DFT results

At the DFT-r2SCAN level, La2CuZnSi2 [P-6m2, no. 187] shows a volume of the unit cell of 132.5 Å³, a number of formula units Z of 1 and a volume per atom of 22.08 Å³.
At the SCAN level, Al2BP3 [P3m1, no. 156] shows a volume of the conventional unit cell of 104.9 Å³ and a number of formula units Z of 1.
At the DFT-r2SCAN level, CsNbO3 [Pbcm] shows a unit cell volume of 420.0 Å³, a number of formula units Z of 4 and a volume per atom of 21.00 Å³.
According to DFT-r2SCAN, KYNi4Ge4 [P4/mmm, no. 123] has a unit-cell volume of 173.0 Å³ and a number of formula units Z of 1.
According to DFT-r2SCAN, FeTaO4 [P21/c] (remark: not the ground state) has a cell volume of 134.5 Å³, a number of formula units Z of 2 and a volume per atom of 11.21 Å³.
According to r2SCAN+rVV10, Cu4WSe5 [P-1, no. 2] has a volume of the unit cell of 836.4 Å³ and a number of formula units Z of 4.
According to r2SCAN+rVV10, LaPtSi3 [I4mm, no. 107] has a unit cell volume (Z = 2) of 182.4 Å³.
According to r2SCAN+rVV10, La4GeTe3 [Cmmm, no. 65] has a volume of the conventional unit cell (16 atoms) of 530.6 Å³.
At the DFT (LDA) level, cristobalite-type GeO2 [P41212, no. 92] shows a volume of the conventional unit cell of 163.2 Å³ and a number of formula units Z of 4.
At the DFT-HSE06 level, Ba2SiO4 [P21/m, no. 11] shows a unit cell volume (Z = 2) of 253.1 Å³.
According to DFT-r2SCAN, HfCuGa [P63/mmc, no. 194] has a unit cell volume of 95.52 Å³, a number of atoms in the cell of 6 and a volume per atom of 15.92 Å³.
At the DFT-r2SCAN level, Fe5AlSi4 [P4/mmm] shows a conventional cell volume of 103.6 Å³ and a number of atoms in the cell of 10.